Calculated properties

1. MgZrCuAg (F-43m): PET-OMAD-S (machine-learned potential) lowest zone-center optical phonon frequency (negative if imaginary) 98.82 1/cm, average linear CTE at 300 K 13.85 ppm/K, average Grüneisen parameter at 300 K 1.795, Cp(300 K) 97.00 J/(mol K), entropy (298.15 K) 148.56 J/(mol K)
2. tetragonal CoPt2Zn (No. 99), on the lattice of CoNi2Zn: PBEsol+DMFT electronic specific heat coefficient 22.472 mJ/(mol K²)